Na2SrNpO4 (P2/m) by r²SCAN -> m*_DOS (electrons) 2.3 mₑ, conduction band effective density of states Nc at room temperature 8.7e+19 per cm³, energy separation to the next conduction band of the same spin 0.14 eV, ΔE from CBM to opposite-spin CBM 0.34 eV, mh 6.5 mₑ, hole density-of-states effective mass 6.4 mₑ
C6O3N6 (P2_1, no. 4) by r2SCAN+rVV10 -> m*_DOS (electrons) 3.1 mₑ, conduction band effective density of states Nc at room temperature 1.3e+20 per cm³, spacing of the two lowest CBs 0.02 eV, mh 7.6 mₑ, hole density-of-states effective mass 13 mₑ, effective DOS Nv (T = 300 K) 1.1e+21 per cm³
Ca2YWO6 (P2_1/c, no. 14) by r2SCAN+U -> m*_DOS (electrons) 0.99 mₑ, conduction band effective density of states Nc at room temperature 2.5e+19 per cm³, energy separation to the next conduction band of the same spin 0.00 eV, ΔE from CBM to opposite-spin CBM 0.40 eV, mh 2.6 mₑ, hole density-of-states effective mass 1.7 mₑ
LaH2I (R-3m, no. 166) by r2SCAN+rVV10 -> m*_DOS (electrons) 4.9 mₑ, conduction band effective density of states Nc at room temperature 2.7e+20 per cm³, spacing of the two lowest CBs 0.81 eV, mh 1.3 mₑ, hole density-of-states effective mass 2.0 mₑ, effective DOS Nv (T = 300 K) 7.2e+19 per cm³
KCu2RuBr8 (P-1, no. 2) by r2SCAN+rVV10 -> m*_DOS (electrons) 4.8 mₑ, conduction band effective density of states Nc at room temperature 2.7e+20 per cm³, energy separation to the next conduction band of the same spin 0.05 eV, mh 2.6 mₑ, hole density-of-states effective mass 3.2 mₑ, effective DOS Nv (T = 300 K) 1.5e+20 per cm³
Ni(VO)2(PO4)2 (P2_1/c, no. 14) by r2SCAN+U -> m*_DOS (electrons) 12 mₑ, conduction band effective density of states Nc at room temperature 1.1e+21 per cm³, energy separation to the next conduction band of the same spin 0.00 eV, hole density-of-states effective mass 21 mₑ, effective DOS Nv (T = 300 K) 2.4e+21 per cm³, separation of the two highest valence bands in the VBM spin channel 0.00 eV
RuIrF6 (R-3) by r²SCAN -> m*_DOS (electrons) 7.5 mₑ, conduction band effective density of states Nc at room temperature 5.2e+20 per cm³, energy separation to the next conduction band of the same spin 1.10 eV, ΔE from CBM to opposite-spin CBM 0.94 eV, mh 6.1 mₑ, hole density-of-states effective mass 16 mₑ
SrLaCuSeS2 (Cmcm) by r2SCAN+rVV10 -> m*_DOS (electrons) 0.92 mₑ, conduction band effective density of states Nc at room temperature 2.2e+19 per cm³, spacing of the two lowest CBs 0.32 eV, mh 1.5 mₑ, hole density-of-states effective mass 2.1 mₑ, effective DOS Nv (T = 300 K) 7.5e+19 per cm³
KAg3Te2 (C2/m, no. 12) by r2SCAN+rVV10 -> m*_DOS (electrons) 0.17 mₑ, conduction band effective density of states Nc at room temperature 1.8e+18 per cm³, spacing of the two lowest CBs 0.66 eV, mh 0.52 mₑ, hole density-of-states effective mass 1.6 mₑ, effective DOS Nv (T = 300 K) 5.1e+19 per cm³
SrGeWO6 (P312, no. 149) by r²SCAN -> m*_DOS (electrons) 1.1 mₑ, conduction band effective density of states Nc at room temperature 2.9e+19 per cm³, spacing of the two lowest CBs 1.30 eV, mh 5.5 mₑ, hole density-of-states effective mass 13 mₑ, effective DOS Nv (T = 300 K) 1.2e+21 per cm³
NaCaTaS4 (P21/m) by r2SCAN+rVV10 -> m*_DOS (electrons) 1.5 mₑ, conduction band effective density of states Nc at room temperature 4.4e+19 per cm³, spacing of the two lowest CBs 0.29 eV, mh 1.2 mₑ, hole density-of-states effective mass 2.1 mₑ, effective DOS Nv (T = 300 K) 7.6e+19 per cm³
CaTiF6 (R-3, no. 148) by r²SCAN -> m*_DOS (electrons) 27 mₑ, conduction band effective density of states Nc at room temperature 3.4e+21 per cm³, spacing of the two lowest CBs 0.00 eV, mh 12 mₑ, hole density-of-states effective mass 28 mₑ, effective DOS Nv (T = 300 K) 3.7e+21 per cm³
MnAt2O6 (P2_1, no. 4) by r2SCAN+U -> m*_DOS (electrons) 4.2 mₑ, conduction band effective density of states Nc at room temperature 2.2e+20 per cm³, energy separation to the next conduction band of the same spin 0.01 eV, mh 2.4 mₑ, hole density-of-states effective mass 4.7 mₑ, effective DOS Nv (T = 300 K) 2.6e+20 per cm³
K2Ca4Si8O21 (P-1, no. 2) by r²SCAN -> m*_DOS (electrons) 0.50 mₑ, conduction band effective density of states Nc at room temperature 8.8e+18 per cm³, spacing of the two lowest CBs 1.37 eV, mh 18 mₑ, hole density-of-states effective mass 13 mₑ, effective DOS Nv (T = 300 K) 1.1e+21 per cm³
ordered Li2Ge0.5Si0.5VO5 (P-4m2, no. 115) by r2SCAN+U -> m*_DOS (electrons) 4.4 mₑ, conduction band effective density of states Nc at room temperature 2.3e+20 per cm³, energy separation to the next conduction band of the same spin 0.00 eV, mh 46 mₑ, hole density-of-states effective mass 21 mₑ, effective DOS Nv (T = 300 K) 2.4e+21 per cm³
LiBaBiSe3 (P21/m) by r2SCAN+rVV10 -> m*_DOS (electrons) 0.95 mₑ, conduction band effective density of states Nc at room temperature 2.3e+19 per cm³, spacing of the two lowest CBs 0.39 eV, mh 1.6 mₑ, hole density-of-states effective mass 3.4 mₑ, effective DOS Nv (T = 300 K) 1.6e+20 per cm³
layered perovskite RbLaNb2O7 (Imma, no. 74) by r²SCAN -> m*_DOS (electrons) 2.0 mₑ, conduction band effective density of states Nc at room temperature 7.3e+19 per cm³, spacing of the two lowest CBs 0.00 eV, mh 5.7 mₑ, hole density-of-states effective mass 9.3 mₑ, effective DOS Nv (T = 300 K) 7.2e+20 per cm³
RbAg2F3 (Pmmn, no. 59) by r²SCAN -> m*_DOS (electrons) 0.51 mₑ, conduction band effective density of states Nc at room temperature 9e+18 per cm³, spacing of the two lowest CBs 0.90 eV, mh 2.2 mₑ, hole density-of-states effective mass 6.5 mₑ, effective DOS Nv (T = 300 K) 4.1e+20 per cm³
Zn(HSeO3)2 (P2_1/c, no. 14) by r²SCAN -> m*_DOS (electrons) 2.4 mₑ, conduction band effective density of states Nc at room temperature 9.3e+19 per cm³, spacing of the two lowest CBs 0.13 eV, mh 5.2 mₑ, hole density-of-states effective mass 7.5 mₑ, effective DOS Nv (T = 300 K) 5.2e+20 per cm³
ZrRhBi (F-43m, no. 216) by r²SCAN -> m*_DOS (electrons) 3.7 mₑ, conduction band effective density of states Nc at room temperature 1.8e+20 per cm³, spacing of the two lowest CBs 0.36 eV, mh 0.53 mₑ, hole density-of-states effective mass 1.6 mₑ, effective DOS Nv (T = 300 K) 5e+19 per cm³
CsRbWF6 (P-31c) by r2SCAN+U -> m*_DOS (electrons) 9.6 mₑ, conduction band effective density of states Nc at room temperature 7.4e+20 per cm³, energy separation to the next conduction band of the same spin 0.00 eV, ΔE from CBM to opposite-spin CBM 0.93 eV, hole density-of-states effective mass 20 mₑ, effective DOS Nv (T = 300 K) 2.3e+21 per cm³
Tm2SiI2 (R-3m, no. 166) by r2SCAN+rVV10 -> m*_DOS (electrons) 1.6 mₑ, conduction band effective density of states Nc at room temperature 5.2e+19 per cm³, spacing of the two lowest CBs 2.61 eV, mh 0.81 mₑ, hole density-of-states effective mass 1.8 mₑ, effective DOS Nv (T = 300 K) 6e+19 per cm³
PbSb2O6-type CaSb2O6 by r²SCAN -> m*_DOS (electrons) 0.42 mₑ, conduction band effective density of states Nc at room temperature 6.9e+18 per cm³, spacing of the two lowest CBs 2.92 eV, mh 4.7 mₑ, hole density-of-states effective mass 7.6 mₑ, effective DOS Nv (T = 300 K) 5.3e+20 per cm³
tetradymite (Bi14Te13S8) by r2SCAN+rVV10 -> m*_DOS (electrons) 0.16 mₑ, conduction band effective density of states Nc at room temperature 1.6e+18 per cm³, spacing of the two lowest CBs 0.68 eV, mh 0.38 mₑ, hole density-of-states effective mass 0.35 mₑ, effective DOS Nv (T = 300 K) 5.2e+18 per cm³